| Compound | Space group | Method | Result |
|---|---|---|---|
| In$_2$Ag$_5$Ca | Immm | r2SCAN | magnitude of the In quadrupole coupling constant 187 MHz; highest In NQR frequency 28.5 MHz |
| BiMg$_2$SrSb | P3m1 | r2SCAN+rVV10 | magnitude of the Bi quadrupole coupling constant 41.6 MHz; highest Bi NQR frequency 6.93 MHz; Sb-site V$_{zz}$ -0.87 ×10²¹ V/m²; quadrupole asymmetry parameter for antimony 0.00; magnitude of the Sb quadrupole coupling constant 11.5 MHz; highest Sb NQR frequency 3.44 MHz |
| BaCa2SnBr8 | P2/m | r2SCAN+rVV10 | magnitude of the Ca quadrupole coupling constant 0.926 MHz; highest Ca NQR frequency 0.195 MHz; Sn-site V$_{zz}$ 3.07 ×10²¹ V/m²; quadrupole asymmetry parameter for tin 0.28 |
| NiBa$_2$SbN | P4/mmm | r2SCAN+rVV10 | magnitude of the Ni quadrupole coupling constant 6.08 MHz; highest Ni NQR frequency 3.04 MHz; Sb-site V$_{zz}$ 39.0 ×10²¹ V/m²; quadrupole asymmetry parameter for antimony 0.00; magnitude of the Sb quadrupole coupling constant 512 MHz; highest Sb NQR frequency 154 MHz |
| AlZr$_4$N$_2$ | Cmcm | r2SCAN | magnitude of the N quadrupole coupling constant 0.506 MHz; highest N NQR frequency 0.482 MHz |
| Al$_8$Co$_4$Mg | I4/mmm | r2SCAN | magnitude of the Co quadrupole coupling constant 56.7 MHz; highest Co NQR frequency 11.3 MHz |
| TiMnSr$_2$O$_6$ | P4/mmm | r2SCAN+U | magnitude of the Mn quadrupole coupling constant 28.1 MHz; highest Mn NQR frequency 8.44 MHz; Ti-site V$_{zz}$ -2.62 ×10²¹ V/m²; quadrupole asymmetry parameter for titanium 0.00; magnitude of the Ti quadrupole coupling constant 15.7 MHz; highest Ti NQR frequency 3.35 MHz |
| VMgP$_2$O$_7$ | P$\bar{1}$ | r2SCAN+U | magnitude of the V quadrupole coupling constant 3.70 MHz; highest V NQR frequency 0.787 MHz |
| Sr$_2$CoO$_6$H$_6$ | P2$_1$/c | r2SCAN+U | magnitude of the Co quadrupole coupling constant 110 MHz; highest Co NQR frequency 23.5 MHz |
| InPd$_2$Ca$_5$ | I4/mcm | r2SCAN | magnitude of the In quadrupole coupling constant 19.8 MHz; highest In NQR frequency 3.30 MHz |
| GaY$_4$SbTe$_2$ | P2/m | r2SCAN+rVV10 | magnitude of the Sb quadrupole coupling constant 27.1 MHz; highest Sb NQR frequency 8.13 MHz |
| C4H16CaCl2N8O4 | P21/c | r2SCAN+rVV10 | magnitude of the Cl quadrupole coupling constant 3.89 MHz; highest Cl NQR frequency 2.17 MHz |
| VTiSi | Pnma | r2SCAN | magnitude of the V quadrupole coupling constant 3.03 MHz; highest V NQR frequency 0.648 MHz; Si-site V$_{zz}$ -2.26 ×10²¹ V/m²; quadrupole asymmetry parameter for silicon 0.79 |
| MnAlPa2O8 | C2/m | r2SCAN | magnitude of the Al quadrupole coupling constant 20.2 MHz; highest Al NQR frequency 6.05 MHz |
| Ta$_2$Ba$_2$TeO$_{10}$ | Pbca | r2SCAN | magnitude of the Ta quadrupole coupling constant 1095 MHz; highest Ta NQR frequency 223 MHz; Te-site V$_{zz}$ -13.7 ×10²¹ V/m²; quadrupole asymmetry parameter for tellurium 0.23 |
| CuPdIrZr | Pmmm | r2SCAN | magnitude of the Pd quadrupole coupling constant 137 MHz; highest Pd NQR frequency 38.7 MHz; Cu-site V$_{zz}$ -2.46 ×10²¹ V/m²; quadrupole asymmetry parameter for copper 0.74; magnitude of the Cu quadrupole coupling constant 13.1 MHz; highest Cu NQR frequency 7.11 MHz |